Computed values

Y3Mg2AlSi2O12 (I41/acd)
functional: r2SCAN+U, scaled to measurement
Mn²⁺ emission energy (r2SCAN+U): 1.72 eV

ZnBeSc(PO4)F4 (I-4m2)
functional: r2SCAN+U, scaled to measurement
Mn²⁺ emission energy (r2SCAN+U): 2.50 eV